Calculated properties

When tetragonal NbW$_{4}$Mo$_{5}$ in P4/mmm is calculated with LAK (remark: doubtful: the k-mesh, or the interpolation on it, may be too coarse), the average DOS within approximately ±0.2 eV of the Fermi level is 0.541 states/eV per atom.